Calculated properties

Q: What does r2SCAN give for mazorite (tribarium phosphate)?
A: The 5p-projected electron count per Ba site in the occupied bands is 5.9, the DOS-weighted average of E − E_VBM over occupied Ba 5p states is -10.34 eV, the 3p-projected electron count per P site in the occupied bands is 1.0, the DOS-weighted average of E − E_VBM over occupied P 3p states is -4.51 eV, the 2p-projected electron count per O site in the occupied bands is 5.2 and the DOS-weighted average of E − E_VBM over occupied O 2p states is -2.24 eV.

Q: What does MACE-MPA-0 (machine-learned potential) give for CdBe3S3Se (Pmm2) (-1.5% uniaxial strain along [100])?
A: The lowest zone-centre optic mode frequency (negative when imaginary) is 67.58 cm⁻¹.

Q: What does r2SCAN+rVV10 give for Ca2ZnN2 (001) covered by GaSb (110)?
A: The interfacial work of separation is 0.568 J/m2, the closest atomic contact across the interface is 1.91 Å and the interface dipole barrier is 2.10 eV.

Task: estimate the r2SCAN result for monoclinic LaY4Sc (C2/m).
Answer: electric field gradient V_zz at La -3.34 ×10²¹ V/m², η of the EFG at La 0.51, magnitude of C_Q(La) 16.6 MHz, max. NQR freq. (La) 3.47 MHz, electric field gradient V_zz at Sc -1.34 ×10²¹ V/m² and η of the EFG at Sc 0.29

Q: What does r2SCAN give for orthorhombic PbSc2S4 (Pnma)?
A: The electric field gradient V_zz at Pb is 2.28 ×10²¹ V/m² and the η of the EFG at Pb is 0.20.

Task: estimate the r2SCAN result for tetragonal LaMgRu2Ge2 (P4mm).
Answer: La 5d partial density of states at the Fermi level per eV per La atom 0.57, La 4f partial density of states at the Fermi level per eV per La atom 0.068, Ru 4d partial density of states at the Fermi level per eV per Ru atom 0.42, Ge 4s partial density of states at the Fermi level per eV per Ge atom 0.021 and Ge 4p partial density of states at the Fermi level per eV per Ge atom 0.24

Q: What does HSE06 give for trigonal ordered Sc0.5In0.25Al0.25N (P3m1) (8 GPa)?
A: The calculated lowest direct bandgap is 2.197 eV.

Q: What does HSE06 give for tetragonal Rb2InCrI6 (I4/m)?
A: The calculated band gap E_g is 0.27 eV.